{"compound": "HfS2", "system": "Ti substituting for Hf in a sheet, 11.1% Ti", "method": "DFT-r2SCAN", "VBM depth below vacuum [eV]": 6.67}
{"compound": "K3GaTe3", "space_group": "No. 14", "method": "r2SCAN+rVV10", "C46 [GPa]": -3.9}